DFT results

Formula; Symmetry; System; Functional; Formation energy [eV/atom]
chalcopyrite zinc tin antimonide; -; -; r2SCAN meta-GGA; -0.11
HfZrSe2Te2; P3m1; 1 + 1 superlattice; BEEF-vdW; -1.08
Sr2ZnGe3; P63/mmc; -; r2SCAN meta-GGA; -0.60
Au12In3Sn; Pmm2; -; r2SCAN meta-GGA; -0.11
delafossite copper gallium oxide; R-3m; -; r2SCAN meta-GGA; -1.50
Ba3RuO6; P21/c; -; r2SCAN+rVV10; -2.32
CaPtGa6; P4/mmm; -; r2SCAN meta-GGA; -0.52
NaLi2AlS3; Pnma; -; HSE06+D3; -1.39